Computed values

Crystal	Symmetry	System	Theory	O adsorption energy (BEEF-vdW) [eV]
ZrCuSiAs	P4/nmm	(102) surface, slab: large	BEEF-vdW, on RPBE's structures	-1.66
PbLa$_{2}$Sb$_{2}$Te$_{3}$(010) surface	Cmcm	-	BEEF-vdW, on RPBE's structures	0.60